Calculated properties

r2SCANh gives NaTaN2 (space group R-3m, No. 166) a net spin moment of 0.00 μB/atom.

r2SCAN predicts that LiGd4O2N3 (space group C2/m, No. 12) has a net spin moment of 0.00 μB/atom.

r2SCAN+rVV10 gives BaSr2GeBr2 (space group P-3m1, No. 164) a net spin moment of 0.00 μB/atom.

r2SCAN gives Li2AuBi (space group Cmcm, No. 63) a net spin moment of 0.00 μB/atom.

r2SCAN+D4 gives CdCl2-type cadmium(II) bromide (space group R-3m, No. 166) a net spin moment of 0.00 μB/atom.

r2SCAN predicts that GdCrNbN4 (space group Amm2, No. 38) has a net spin moment of 0.73 μB/atom.

r2SCAN gives YHfF7 (space group Cmcm, No. 63) a net spin moment of 0.00 μB/atom.

r2SCAN+U predicts that K2Mn2TeO6 (space group C2/m, No. 12) has a net spin moment of 0.00 μB/atom.

r2SCAN+rVV10 gives Rb2Pd3S4 (space group Fmmm, No. 69) a net spin moment of 0.00 μB/atom.

r2SCAN predicts that PdAl2 (space group Fm-3m, No. 225) has a net spin moment of 0.00 μB/atom.

r2SCAN predicts that Na2ReN3 (space group Cmc21) has a net spin moment of 0.00 μB/atom.

r2SCAN+D4 predicts that (C4H4N2)(C2N2S)2 (space group P-1, No. 2) has a net spin moment of 0.00 μB/atom.